We ran r²SCAN+rVV10 on Al₂O₃-La₂O₃ glass (molar ratio 87:13) (remark: a learned potential made the glass) and found that its Cahill-Pohl lower limit to the thermal conductivity at 300 K is 1.2 W m-1 K-1, its Cahill-Pohl lower limit to the thermal conductivity at high T is 1.5 W m-1 K-1, its longitudinal sound velocity is 6.77 km/s and its shear wave velocity is 3.67 km/s.